{"compound": "orthorhombic NaGeB6", "space_group": "Cmce, #64", "method": "r2SCAN with the gap of HSE06, with independent particles", "highest principal long-wave refractive index": 2.75, "energy of the single oscillator that stands for its dispersion [eV]": 6.6}